Simulation summary

r²SCAN run on Mg2Ni3Ga [P63/mmc] finished: absolute value of the nuclear quadrupole coupling constant of nickel = 16.2 MHz, Ni NQR frequency ν_NQR (highest line) = 8.46 MHz, electric field gradient (EFG) Vzz at gallium nuclei = -9.02 ×10²¹ V/m², EFG asymmetry parameter η at the Ga site = 0.00, absolute value of the nuclear quadrupole coupling constant of gallium = 37.3 MHz, Ga NQR frequency ν_NQR (highest line) = 18.7 MHz
r²SCAN run on LiGdSe2 [R-3m] finished: absolute value of the nuclear quadrupole coupling constant of gadolinium = 46.2 MHz, Gd NQR frequency ν_NQR (highest line) = 23.1 MHz, electric field gradient (EFG) Vzz at selenium nuclei = -0.43 ×10²¹ V/m², EFG asymmetry parameter η at the Se site = 0.03